Compound & Symmetry & Theory & Remark & Result \\
\hline
RuCeBa$_{2}$O$_{6}$ & #225 & r²SCAN & other calculations of this phase find no net moment & total moment μ$_{tot}$ 2.0 μB per formula unit \\
Bi$_{2}$GdO$_{4}$Br & #123 & r2SCAN+rVV10 & - & magnetic moment 0.00 μB per formula unit \\